| Crystal | Space group | Method | Result |
|---|---|---|---|
| CaBiTi(PO$_4$)$_3$ | R3c, rhombohedral | r²SCAN + SOC | SOC-induced valence-band spin splitting 7 meV; valence-band spin-splitting coefficient α 0.13 eV Å; spin-splitting energy ΔE (CB) 0.00 meV |
| monoclinic Br₄I₂PdTl₂ | C2/m | r²SCAN + SOC | SOC-induced valence-band spin splitting 0.00 meV; valence-band spin-splitting coefficient α 0.00 eV Å; spin-splitting energy ΔE (CB) 0.00 meV; linear spin-splitting coefficient of the conduction band 0.00 eV Å |
| HgTlAt | P4/nmm, tetragonal | r²SCAN + SOC | SOC-induced valence-band spin splitting 0.00 meV; valence-band spin-splitting coefficient α 0.00 eV Å; spin-splitting energy ΔE (CB) 0.00 meV; linear spin-splitting coefficient of the conduction band 0.00 eV Å |
| AgInW$_2$O$_8$ | P2/c, monoclinic | r²SCAN + SOC | SOC-induced valence-band spin splitting 0.00 meV; valence-band spin-splitting coefficient α 0.00 eV Å; spin-splitting energy ΔE (CB) 0.00 meV; linear spin-splitting coefficient of the conduction band 0.00 eV Å |
| K2TlScF6 | R-3 | r²SCAN + SOC | SOC-induced valence-band spin splitting 0.00 meV; valence-band spin-splitting coefficient α 0.00 eV Å; spin-splitting energy ΔE (CB) 0.00 meV; linear spin-splitting coefficient of the conduction band 0.00 eV Å |
| Na$_2$TlRhO$_4$ | P2/m, monoclinic | r²SCAN + SOC | SOC-induced valence-band spin splitting 0.00 meV; valence-band spin-splitting coefficient α 0.00 eV Å; spin-splitting energy ΔE (CB) 0.00 meV; linear spin-splitting coefficient of the conduction band 0.00 eV Å |
| NaAgZn2Br6 | C2/c | r²SCAN + SOC | SOC-induced valence-band spin splitting 0.00 meV; valence-band spin-splitting coefficient α 0.00 eV Å; spin-splitting energy ΔE (CB) 0.00 meV; linear spin-splitting coefficient of the conduction band 0.00 eV Å |
| LaVO4 | P21/c | r²SCAN + SOC | SOC-induced valence-band spin splitting 0.00 meV; valence-band spin-splitting coefficient α 0.00 eV Å; spin-splitting energy ΔE (CB) 0.00 meV; linear spin-splitting coefficient of the conduction band 0.00 eV Å |
| Na$_3$VOS$_3$ | Cmc2$_1$, orthorhombic | r²SCAN + SOC | SOC-induced valence-band spin splitting 0.00 meV; spin-splitting energy ΔE (CB) 0.00 meV |
| K$_2$Au$_2$SnS$_4$ | P$\bar{1}$, triclinic | r²SCAN + SOC | SOC-induced valence-band spin splitting 0.00 meV; valence-band spin-splitting coefficient α 0.00 eV Å; spin-splitting energy ΔE (CB) 0.00 meV; linear spin-splitting coefficient of the conduction band 0.00 eV Å |
| C$_6$H$_{14}$ClNO$_6$ | P2$_1$, monoclinic | r²SCAN + SOC | SOC-induced valence-band spin splitting 0.00 meV; spin-splitting energy ΔE (CB) 0.00 meV |
| C12H8Br2N2O2Ru | Pc | r²SCAN + SOC | SOC-induced valence-band spin splitting 5 meV; valence-band spin-splitting coefficient α 0.07 eV Å; spin-splitting energy ΔE (CB) 0.00 meV |